First-principles data

Within PET-MAD-S 1.6 (machine-learned potential), NaFeAlH6 (P312) is found to have a unit cell volume of 80.01 Å³ and a number of atoms in the cell of 9. Cs2SnSe3 (C2/m) was studied in MACE-MPA-0+D3(BJ) (machine-learned potential), where its unit cell volume (Z = 4) equals 940.9 Å³ and its volume per atom equals 39.21 Å³. W₂Hf₅ (No. 166) was studied in HSE06, where its unit cell volume (hexagonal axes) equals 433.4 Å³, its number of atoms in the cell equals 21 and its volume per atom equals 20.64 Å³. Within PBEsol, GaZn₃Sc₄ (No. 166) is found to have a unit cell volume (hexagonal axes, 24 atoms) of 432.1 Å³. Within PET-OMAD-S (machine-learned potential), galena (PbS) (Fm-3m) is found to have a unit cell volume (8 atoms) of 205.9 Å³. Cd₂SeTe (No. 156) was studied in PET-OMat-S (machine-learned potential), where its unit cell volume equals 132.2 Å³ and its number of formula units Z equals 1. Within PBEsol, Mg₅Pt₅Sr₂ (No. 38) is found to have a unit cell volume of 478.4 Å³ and a number of atoms in the cell of 24. Within r2SCAN, PrFe2 (Fd-3m) (remark: doubtful) is found to have a unit cell volume of 397.6 Å³ and a number of formula units Z of 8.